Computed values

* La3CuSiS7 [P63]: HSE unit-cell volume (Z = 2) 539.8 Å³, volume per atom 22.49 Å³